First-principles data

Crystal	Symmetry	System	Functional	Remark	Result
Cu2SbSe4	P-42m	-	r2SCAN	-	intensity reflection coefficient at 450 nm 25 %; intensity reflection coefficient at 550 nm 22 %; intensity reflection coefficient at 633 nm 26 %; intensity reflection coefficient at 650 nm 26 %
InNi2Pt3	P4/mmm, no. 123	-	PET-OMat-S (machine-learned potential)	-	V/N 14.8 Å3/atom
CaSF	I4/mmm, no. 139	-	r2SCAN	-	E_above_hull 56 meV/atom; E_coh 4.86 eV atom⁻¹; mass per unit volume 2.85 g/cm3
Pb4SrSe5	P4/mmm, no. 123	-	strained cells' levels (r2SCAN, without spin-orbit coupling)	-	conduction-band deformation potential 1.9 eV
InVO4	Pnc2	-	r2SCAN	-	first-neighbor distance r(V–O) 1.70 angstrom; first-neighbor distance r(In–O) 2.13 angstrom
In2Au2Sc	Pmmn, no. 59	-	r2SCAN	-	spectral width of the hyperbolic regime 0.10 eV; average imaginary part of the interband relative permittivity (800–2500 nm) 30
ordered VI1.5Br0.5	C2/m, no. 12	-	r2SCAN+U+rVV10	-	mh* (∥ b) 6.1 m_e; hole effective mass at 8° from the c axis 10 m_e; hole mass 8° off the bc-plane normal 19 m_e
BiO2	C2/c	(20-1) surface	r2SCAN	-	specific surface energy 0.88 J/m²
ThPb3	Pm-3m	-	r2SCAN	-	mean net atomic charge of Th from Bader analysis 1.55 e; mean net atomic charge of Pb from Bader analysis -0.52 e
Sr2RuPt3Ge4	P-4m2	neutral Pt vacancy (5-fold site), 30-atom cell	HSE12	-	D(E) averaged from about 0.4 eV below to about 0.4 eV above EF 0.285 states/eV per atom
Ti2Y	R-3m, no. 166	-	PBEsol	-	E_form 0.25 eV atom⁻¹
ZnSnF4	P1	-	r2SCAN	-	cv at 298 K 0.511 J/(g K)
IrCsS2	R-3m, no. 166	-	r2SCAN	-	CBM effective mass 0.45 m_e
C12H16N2O12	P-1	-	r2SCAN with spin–orbit coupling	-	r2SCAN gap with SOC 3.16 eV
ZnBaOTe	Cmcm, no. 63	-	PBEsol	-	lowest zone-centre optic mode frequency (negative when imaginary) -42.02 1/cm; one-third of the trace of the high-frequency dielectric tensor 6.975; mean long-wavelength refractive index 2.641
SnRhY	P-62m, no. 189	-	r2SCAN	-	number of electrons in occupied 4d states per Y atom 2.0; EF-referenced center of mass of the occupied Y 4d partial DOS -2.30 eV; number of electrons in occupied 4d states per Rh atom 8.5; EF-referenced center of mass of the occupied Rh 4d partial DOS -2.25 eV; number of electrons in occupied 5s states per Sn atom 1.3; EF-referenced center of mass of the occupied Sn 5s partial DOS -7.76 eV
InSc7	Fm-3m, no. 225	-	r2SCAN	-	DOS(EF) 0.83 per eV per atom
C40 CrSi2	P6_222, no. 180	-3% biaxial strain in the (0001) plane	BLYP	-	E_strain 24.88 meV/atom; mean in-plane stress σ∥ (positive = tensile) -11.39 GPa
GeTeSe glass (atomic ratio Ge:Te:Se = 16:22:62)	-	-	r2SCAN+rVV10	a learned potential made the glass; its conductivities tend to be high	Cahill-Pohl minimum thermal conductivity at 300 K 0.24 W/mK; κ_min (Cahill-Pohl, high-T limit) 0.24 W/mK; compressional wave velocity 2.09 km s⁻¹; shear wave velocity 1.14 km s⁻¹
ZrBiO4	Cmmm, no. 65	-	r2SCAN	-	T_lum (film thickness 10 nm) 88 %; spectral width of the hyperbolic regime 0.66 eV; average imaginary part of the interband relative permittivity (800–2500 nm) 0.00
shandite-type Tl2Pd3S2	-	-	r2SCAN	-	phonon energy ħω below which 50% of the resistivity ρ(77 K) arises 7.4 meV
Ru3RhSn8	P422	+2% biaxial strain in the (100) plane, other dimensions held	MACE-MPA-0 (machine-learned potential)	-	lowest zone-centre optic mode frequency (negative when imaginary) 50.84 1/cm
NaCl-type LaBi (100) deposited on monoclinic MgWO4 (010)	-	-	r2SCAN+rVV10 with HSE06 band edges	this method failed a lab check: a barrier's change between two metals on one substrate	Schottky barrier Φn 0.29 eV; Schottky barrier Φp 4.53 eV
U2NaK3S6	C2/m, no. 12	-	r2SCAN+rVV10	-	spin polarisation of the current 100 %